{"formula": "CuSn with Co on 5 of 10 Cu sites", "xc": "DFT-r2SCAN", "volumetric change from elements to compound [%]": -7.49, "formation energy relative to the pure elements [eV/atom]": -0.0177, "energy above the convex hull of competing phases [eV/atom]": 0.015}
{"formula": "Cu5Sn4 with 3/15 of the Cu sublattice occupied by Ni", "xc": "DFT-r2SCAN", "volumetric change from elements to compound [%]": -7.75, "formation energy relative to the pure elements [eV/atom]": -0.0973, "energy above the convex hull of competing phases [eV/atom]": -0.0022}